Calculated properties

Crystal  Symmetry  System  Theory  Result
Cs5As2Br2  Cmce  -  r2SCAN+rVV10  EFG V_zz (As) -24.4 ×10²¹ V/m²; quadrupole asymmetry parameter for arsenic 0.42; absolute value of eQV_zz/h at the arsenic nucleus 183 MHz; max. NQR freq. (As) 94.3 MHz; EFG V_zz (Br) 1.80 ×10²¹ V/m²; quadrupole asymmetry parameter for bromine 0.13
Hf2TaS5Te  P3m1  +0.8% biaxial strain in the (0001) plane  HSE06+D3(BJ)  calculated band gap 0.00 eV
Rb2KUSe4  P2/m  -  HSE06 hybrid DFT  calculated band gap 1.68 eV
C14H10IN3O2  P-1  -  r2SCAN+rVV10  calculated smallest direct gap 2.17 eV; calculated energy gap including spin-orbit interaction 2.13 eV